## low quartz (SiO$_2$), As–P complex (As$_{Si}$–P$_{Si}$)
HSE06 results
remark: shallow levels aren't counted
highest stable charge state: 2 e

## HfZrO4 (Pc), La on Zr's site next to Y on Zr's site, an ordered alloy
HSE06 results
remark: the host may rearrange around La_Zr–Y_Zr(+2); shallow levels aren't counted
highest stable charge state: 2 e

## cubic BN, O–vacancy complex (O$_{N}$–Va$_{B}$)
HSE06 results
remark: shallow levels aren't counted
highest stable charge state: 1 e
lowest stable net charge: -2 e

## Si, vacancy–vacancy complex (Va$_{Si}$–Va$_{Si}$)
HSE06 results
remark: shallow levels aren't counted
highest stable charge state: 1 e
lowest stable net charge: -2 e

## α-BeO, H–H complex (H$_{i}$–H$_{i}$)
HSE06 results
remark: shallow levels aren't counted
highest stable charge state: 2 e
lowest stable net charge: -2 e

## monoclinic InGaZnO$_4$ (P2/m), Hf–vacancy complex (Hf$_{In}$–Va$_{In}$), alloy with ordered site occupancy
HSE06 results
remark: the host may rearrange around Hf_In–v_In(+1); Hf_In–v_In can rearrange into a lower defect; shallow levels aren't counted
highest stable charge state: 1 e

## AlN, B–Y complex (B$_{Al}$–Y$_{Al}$)
HSE06 results
remark: shallow levels aren't counted
highest stable charge state: 1 e
lowest stable net charge: -1 e

## rutile GeO$_2$, Sb–vacancy complex (Sb$_{Ge}$–Va$_{O}$)
HSE06 results
remark: shallow levels aren't counted
highest stable charge state: 3 e
lowest stable net charge: 1 e

## zinc-blende Si$_{0.5}$Ge$_{0.5}$ (F$\bar{4}$3m), vacancy–O complex (Va$_{Si}$–O$_{i}$), alloy with ordered site occupancy
HSE06 results
remark: v_Si–O_i(0) can rearrange into a lower defect; shallow levels aren't counted
highest stable charge state: 0 e

## θ-Al$_2$O$_3$ (C2/m), Hf–H complex (Hf$_{Al}$–H$_{i}$)
HSE06 results
remark: shallow levels aren't counted
highest stable charge state: 2 e
lowest stable net charge: -2 e

## 4H-SiC (P63mc), As on Si's site next to P on C's site
HSE06 results
remark: As_Si–P_C(+2) can rearrange into a lower defect; shallow levels aren't counted
highest stable charge state: 2 e

## bixbyite In$_2$O$_3$, Si–Zn complex (Si$_{In}$–Zn$_{In}$)
HSE06 results
remark: the host may rearrange around Si_In–Zn_In(+2); shallow levels aren't counted
highest stable charge state: 2 e